* NaBH4 (space group P42/nmc), self-trapped hole: r²SCAN trapping energy 1.46 eV, level above valence band 3.78 eV, distortion energy 2.32 eV, hopping barrier 0.13 eV
* NbW2MoTe8 (space group P3m1): r2SCAN+rVV10 lattice constant a 3.575 Å, lattice constant c 28.27 Å
* BaIn2ThCl8 (space group Pmmm): r2SCAN+rVV10 energy above hull 62 meV/atom, cohesive energy 4.15 eV/atom, density 4.01 g/cm³, formation energy with spin-orbit coupling -2.119 eV/atom
* MgS₁₋ₓTeₓ (x = 0.5625)/Al₀.₈₇₅Ga₀.₁₂₅P₀.₀₆₂₅Sb₀.₉₃₇₅ heterojunction (substrate: GaSb(110)): HSE06+SOC hole barrier from the first layer into the second -1.552 eV, computed first layer's gap 2.817 eV, computed second layer's gap 1.434 eV